First-principles data

Q: What does PET-OMAD-S (machine-learned potential) give for TaZrC₂ (Pmmn)?
A: The unit cell volume (Z = 2) is 93.73 Å³ and the volume per atom is 11.72 Å³.

Q: What does DFT-HSE06 give for Sc₄TaCd₅ (P4/mmm)?
A: The volume of the unit cell (10 atoms) is 212.1 Å³ and the volume per atom is 21.21 Å³.

Q: What does DFT-r2SCAN give for Ca4Pt2Pd (R-3m)?
A: The volume of the unit cell (hexagonal axes, Z = 3) is 501.2 Å³.

Q: What does DFT-PBEsol give for ordered Sn₀.₅Ge₀.₅ (Pmma)?
A: The conventional cell volume is 114.7 Å³ and the number of atoms in the cell is 4.

Q: What does DFT-r2SCAN give for MgZnSnGeN₄ (Pc)?
A: The conventional cell volume is 201.3 Å³ and the number of formula units Z is 2.

Q: What does TM give for L12 SnPt3 (Pm-3m)?
A: The unit cell volume (4 atoms) is 64.31 Å³.

Q: What does r2SCANh give for scheelite LLF?
A: The unit cell volume is 273.1 Å³ and the number of atoms in the cell is 24.

Q: What does HSE06+D3 give for calcium astatide (P-3m1)?
A: The volume of the conventional unit cell (3 atoms) is 134.5 Å³.

Q: What does MS0 give for HfTiSi (I4/mmm)?
A: The unit cell volume (Z = 4) is 204.0 Å³ and the volume per atom is 17.00 Å³.

Task: estimate the DFT-r2SCAN result for In₂Al (P-3).
Answer: volume of the unit cell (Z = 24) 1668 Å³

Q: What does r2SCANh give for PbCu₁₆In₈B₇Se₃₁Cl (P1)?
A: The volume of the unit cell is 1357 Å³ and the number of formula units Z is 1.

Q: What does SevenNet-0 (machine-learned potential) give for NaNCO (R3m)?
A: The unit cell volume (hexagonal axes, Z = 3) is 176.8 Å³.

Task: estimate the DFT-r2SCAN result for Ba₃CaFe₂O₉ (P-3m1) (remark: not the ground state).
Answer: cell volume V 197.0 Å³, number of formula units Z 1 and volume per atom 13.14 Å³

Task: estimate the DFT-r2SCAN result for 2H-SnS2 (P-3m1).
Answer: unit cell volume (Z = 1) 73.56 Å³

Task: estimate the PBE+U result for Rb₂MnV₄O₁₃ (I4mm).
Answer: unit-cell volume 707.2 Å³ and number of atoms in the cell 40

Q: What does DFT-PBEsol give for ordered LaZnSi₀.₂₅Ge₀.₇₅ (C2)?
A: The unit cell volume is 530.5 Å³, the number of atoms in the cell is 24 and the volume per atom is 22.11 Å³.

Q: What does r2SCAN+rVV10 give for CrSb3Se8 (R-3m)?
A: The volume of the unit cell (hexagonal axes, 36 atoms) is 915.4 Å³.

Task: estimate the DFT-r2SCAN result for Co₃Ir₂Pt (P3m1).
Answer: unit cell volume 78.30 Å³ and number of formula units Z 1

Task: estimate the DFT-r2SCAN result for BaWO₃ (Pm-3m).
Answer: volume of the conventional unit cell (Z = 1) 66.43 Å³ and volume per atom 13.29 Å³

Task: estimate the GAM result for Hf₂V₃Cu (R-3m).
Answer: cell volume (hexagonal axes, 18 atoms) 292.2 Å³ and volume per atom 16.24 Å³

Q: What does DFT-r2SCAN give for BeZn2Se2Te (P3m1)?
A: The cell volume (6 atoms) is 136.1 Å³.

Q: What does r2SCAN+rVV10 give for LuBi(BO₃)₂ (R-3)?
A: The volume of the unit cell (hexagonal axes, Z = 3) is 359.7 Å³.

Q: What does r2SCAN+D3(BJ) give for Sn₄SSe₇ (P3m1)?
A: The cell volume V is 310.4 Å³, the number of formula units Z is 1 and the volume per atom is 25.87 Å³.

Q: What does MACE-MPA-0 (machine-learned potential) give for Hf₂ZrCrN₄ (Pmm2)?
A: The conventional cell volume (Z = 1) is 89.21 Å³ and the volume per atom is 11.15 Å³.